{"compound": "BGaP2", "space_group": "P3m1", "method": "WC", "cell volume V (Z = 2) [Å³]": 124.9}
{"compound": "SrAg2S2 (strontium silver sulfide)", "space_group": "I4/mmm", "method": "PET-MAD-S 1.6+D3(BJ) (machine-learned potential)", "cell volume V (Z = 2) [Å³]": 210.8}